Crystal, Symmetry, Method, Colour CIELAB (L*), Colour CIELAB (a*), Colour CIELAB (b*), Colour CIELAB (C*)
In15GaBi4, #123, r2SCAN+rVV10, 92, -1, -1, 1